First-principles data

## Ca1 Cu2 Rh3 (P6/mmm)
DFT (r2SCAN) results
energy above hull (E_hull): 85 meV atom⁻¹
cohesion energy: 4.50 eV/atom
DOS at EF: 0.59 per eV per atom
bare Sommerfeld coefficient: 8.34 mJ/(mol K²)
ρ: 8.20 g cm⁻³

## Ni1 Pt1 (I41/amd), double counting: fixed, bands: pbesol, kelvin: 600
PBEsol+DMFT at 600 K with a fixed double counting, paramagnetic results
theoretical paramagnetic-phase band gap from dynamical mean-field theory: 0.0 eV
correlation-induced mass enhancement calculated with DMFT: 1.51
DMFT Sommerfeld coefficient Cel/T per formula unit: 16.3 mJ/(mol K²)
largest long-time local moment (z component, paramagnetic DMFT): 0.30 μ_B
highest DMFT-calculated instantaneous local moment along the quantization axis: 1.06 μ_B
experiment: Pt0.5Ni0.5 (alloy, disordered fcc, Fm-3m): band gap 0 eV (a metal, no gap), Sommerfeld coefficient 12.81 mJ/(mol K²) (polycrystal, disordered, low-temperature specific heat)

## Bi1 Ge1 Sc4 Te2 (P2/m)
r2SCAN+rVV10 results
energy above hull (E_hull): 24 meV atom⁻¹
cohesion energy: 4.71 eV/atom
DOS at EF: 0.33 per eV per atom
bare Sommerfeld coefficient: 6.16 mJ/(mol K²)
ρ: 6.05 g cm⁻³
DFT+SOC formation energy: -1.146 eV/atom

## As2 Sb1 Sn6 Te3 (C2/m)
r2SCAN+rVV10 results
energy above hull (E_hull): 40 meV atom⁻¹
cohesion energy: 3.24 eV/atom
DOS at EF: 0.53 per eV per atom
bare Sommerfeld coefficient: 15.1 mJ/(mol K²)
ρ: 6.76 g cm⁻³
DFT+SOC formation energy: -0.130 eV/atom

## Y8Si11 (Imm2)
DFT (r2SCAN) results
energy above hull (E_hull): 4 meV atom⁻¹
cohesion energy: 5.22 eV/atom
DOS at EF: 0.38 per eV per atom
bare Sommerfeld coefficient: 17.1 mJ/(mol K²)
ρ: 4.35 g cm⁻³

## In1 Os2 Pa2 (P4/mbm)
DFT (r2SCAN) results
energy above hull (E_hull): 8 meV atom⁻¹
cohesion energy: 6.67 eV/atom
DOS at EF: 0.85 per eV per atom
bare Sommerfeld coefficient: 10.00 mJ/(mol K²)
ρ: 15.16 g cm⁻³
DFT+SOC formation energy: -0.418 eV/atom

## alpha-ThSi2-type LaSi2 (I41/amd)
DFT (r2SCAN) results
superconducting gap Δ: 0.29 meV
relative variation of the superconducting energy gap Δ: 22 %
superconducting London penetration depth: 49 nm
SC coherence length (ξ): 320 nm
γ (with electron-phonon mass enhancement): 4.9 mJ/(K² mol of formula units)
total DOS at the Fermi level (both spins): 0.45 per eV per atom
experiment: Sommerfeld coefficient 6 mJ/(mol K²) (ThSi2 type, polycrystal)

## Al2 O1 Ti3 (P4132)
r2SCAN, quasi-harmonic to first order, at constant pressure, with the electrons' part, if any results
constant-pressure heat capacity Cp at room temperature computed with the r2SCAN functional: 129.6 J/(mol K)